Calculated properties

formula, space group, method, remark, result
AlAu6Mn, I4/mmm, r²SCAN, -, total spin moment 4.17 μB/formula unit
Rb2PuO3, C2/m, r²SCAN+U, -, net moment 4.00 μB per formula unit
In2Co3O8, C2/m, GGA-PBEsol, -, magnetic moment per formula unit 1.00 μB
RuHf7Zn16O32, C2/m, r²SCANh, the magnetic order is undecided, magnetic moment 2.00 μB per formula unit
Ta3Ca2KO10, P21/c, r²SCAN, -, magnetic moment 0.00 μB per formula unit
Ca2GeSe3, Cm, r²SCAN+rVV10, -, net moment 0.00 μB per formula unit
ThSiTe, I4/mmm, r²SCAN, -, magnetic moment 0.00 μB per formula unit
MnScRbCl6, P312, revPBE0, another spin order may be lower, magnetic moment 5.00 μB per formula unit
Fe2RhAl2, I4/mmm, r²SCAN, the magnetic order is undecided, total spin moment 4.66 μB/formula unit
W6VO12, R-3, r²SCAN, -, net moment 0.00 μB/formula unit
AuRe8Ce8Ca7H48, R3m, r²SCAN, the magnetic order is undecided, total magnetic moment per formula unit 5.21 μB
SnCo3CrWTiGe2, Pmn21, r²SCAN, -, magnetic moment 0.00 μB/formula unit
VC, P-6m2, r²SCAN, another spin order may be lower, total spin moment 0.82 μB/formula unit
KTa2Se6, Immm, r²SCAN+rVV10, -, total magnetic moment 0.00 μB per formula unit
Fe2NpSi2, I4/mmm, r²SCAN, -, total magnetic moment per formula unit 0.00 μB
Zn3BeS4, I-42m, r²SCANh, -, net moment 0.00 μB per formula unit